According to r2SCAN, BaSr2GaO4F [I4/mcm] (at 300 K) has a median free path (heat carriers) of 15 nm, a median speed (heat carriers) of 2.6 km/s and a median lifetime (heat carriers) of 5.4 ps. According to r2SCAN, KGdPdO3 [C2/m] (at 300 K) has a median free path (heat carriers) of 28 nm, a median speed (heat carriers) of 2.8 km/s and a median lifetime (heat carriers) of 10 ps. At the r²SCAN+U level, SrMnSbO6 [P312] (at 300 K) shows a median free path (heat carriers) of 14 nm, a median speed (heat carriers) of 2.5 km/s and a median lifetime (heat carriers) of 5.5 ps. According to r²SCAN+rVV10, α-Hg2MoO4 [C2/c] (at 600 K) has a median free path (heat carriers) of 8.6 nm, a median speed (heat carriers) of 1.8 km/s and a median lifetime (heat carriers) of 5.7 ps. According to r2SCAN, CrBe2 [P63/mmc] (at 600 K) has a median free path (heat carriers) of 41 nm, a median speed (heat carriers) of 5.4 km/s and a median lifetime (heat carriers) of 7.5 ps. According to r2SCAN, LiLuF4 [I41/a] (at 300 K) has a median free path (heat carriers) of 42 nm, a median speed (heat carriers) of 2.3 km/s and a median lifetime (heat carriers) of 17 ps. According to r2SCAN, SiC [P63mc] (at 600 K) has a median free path (heat carriers) of 160 nm, a median speed (heat carriers) of 6.6 km/s and a median lifetime (heat carriers) of 14 ps. At the r²SCAN+U level, Ni2FeSbO6 [R3] (at 600 K) shows a median free path (heat carriers) of 32 nm, a median speed (heat carriers) of 3.7 km/s and a median lifetime (heat carriers) of 7.1 ps. At the r²SCAN+rVV10 level, Na6MnSe4 [P63mc] (at 300 K) shows a median free path (heat carriers) of 16 nm, a median speed (heat carriers) of 1.8 km/s and a median lifetime (heat carriers) of 8.7 ps. At the r²SCAN+rVV10 level, YMgScSe4 [Imma] (at 600 K) shows a median free path (heat carriers) of 44 nm, a median speed (heat carriers) of 2.2 km/s and a median lifetime (heat carriers) of 17 ps. According to r2SCAN, Ba2YInO5 [Cmc21] (at 600 K) has a median free path (heat carriers) of 5.4 nm, a median speed (heat carriers) of 2.1 km/s and a median lifetime (heat carriers) of 2.5 ps. According to r²SCAN+U, Y3VO5(OH)3 [P21/m] (at 300 K) has a median free path (heat carriers) of 29 nm, a median speed (heat carriers) of 3.3 km/s and a median lifetime (heat carriers) of 7.9 ps. At the r2SCAN level, NaSrP3O9 [P-1] (at 300 K) shows a median free path (heat carriers) of 9.6 nm, a median speed (heat carriers) of 2.7 km/s and a median lifetime (heat carriers) of 3.2 ps. According to r²SCAN+rVV10, As2P [C2/m] (at 300 K) has a median free path (heat carriers) of 68 nm, a median speed (heat carriers) of 2.3 km/s and a median lifetime (heat carriers) of 25 ps. According to r2SCAN, NdP5 [P21/m] (at 300 K) has a median free path (heat carriers) of 65 nm, a median speed (heat carriers) of 2.9 km/s and a median lifetime (heat carriers) of 20 ps. At the r2SCAN level, SrCaYBiO6 [P-1] (at 300 K) shows a median free path (heat carriers) of 26 nm, a median speed (heat carriers) of 3.0 km/s and a median lifetime (heat carriers) of 6.5 ps. At the r2SCAN level, MgSe2O7 [P-1] (at 300 K) shows a median free path (heat carriers) of 12 nm and a median speed (heat carriers) of 2.3 km/s. At the r2SCAN level, YAg2ScO4 [P-3m1] (at 300 K) shows a median free path (heat carriers) of 30 nm, a median speed (heat carriers) of 3.2 km/s and a median lifetime (heat carriers) of 12 ps. According to r2SCAN, Y3Mg2VS8 [R-3m] (at 300 K) has a median free path (heat carriers) of 100 nm, a median speed (heat carriers) of 2.8 km/s and a median lifetime (heat carriers) of 28 ps. According to r2SCAN, Cd2BeO3 [Cmc21] (at 600 K) has a median free path (heat carriers) of 27 nm, a median speed (heat carriers) of 2.4 km/s and a median lifetime (heat carriers) of 8.4 ps. At the r2SCAN level, Ag6GeO4(SO4) [I41/amd] (at 300 K) shows a median free path (heat carriers) of 9.0 nm, a median speed (heat carriers) of 1.7 km/s and a median lifetime (heat carriers) of 4.6 ps. At the r²SCAN+U level, Ni5O8 [R-3m] (at 600 K) shows a median free path (heat carriers) of 30 nm, a median speed (heat carriers) of 4.0 km/s and a median lifetime (heat carriers) of 6.5 ps. According to r2SCAN, Mg30CdZnO32 [P4/mmm] (at 300 K) has a median free path (heat carriers) of 330 nm, a median speed (heat carriers) of 5.9 km/s and a median lifetime (heat carriers) of 57 ps. According to r2SCAN, Li4TaN3 [Ibca] (at 600 K) has a median free path (heat carriers) of 20 nm, a median speed (heat carriers) of 3.3 km/s and a median lifetime (heat carriers) of 5.7 ps. According to r2SCAN, Ba3Y(BO3)3 [R-3] (at 600 K) has a median free path (heat carriers) of 9.1 nm, a median speed (heat carriers) of 2.5 km/s and a median lifetime (heat carriers) of 3.7 ps. According to r2SCAN, Y3AlO6 [Cmc21] (at 600 K) has a median free path (heat carriers) of 18 nm, a median speed (heat carriers) of 3.5 km/s and a median lifetime (heat carriers) of 3.8 ps. According to r²SCAN+U, Ba3Nb2VO9 [P-3m1] (at 300 K) has a median free path (heat carriers) of 62 nm, a median speed (heat carriers) of 3.1 km/s and a median lifetime (heat carriers) of 19 ps. At the r2SCAN level, Mg2GaVO6 [R3] (at 300 K) shows a median free path (heat carriers) of 16 nm, a median speed (heat carriers) of 4.1 km/s and a median lifetime (heat carriers) of 3.7 ps. At the r2SCAN level, Nb2Pd3Se8 [Pbam] (at 300 K) shows a median free path (heat carriers) of 84 nm, a median speed (heat carriers) of 1.9 km/s and a median lifetime (heat carriers) of 37 ps. At the r2SCAN level, La3BeVS7 [P63] (at 600 K) shows a median free path (heat carriers) of 15 nm, a median speed (heat carriers) of 2.3 km/s and a median lifetime (heat carriers) of 6.7 ps. According to r²SCAN+rVV10, Tl2CaO2 [R-3m] (at 300 K) has a median free path (heat carriers) of 9.5 nm, a median speed (heat carriers) of 1.8 km/s and a median lifetime (heat carriers) of 7.8 ps. According to r2SCAN, SrZn2O3 [Immm] (at 300 K) has a median free path (heat carriers) of 15 nm, a median speed (heat carriers) of 3.1 km/s and a median lifetime (heat carriers) of 4.9 ps.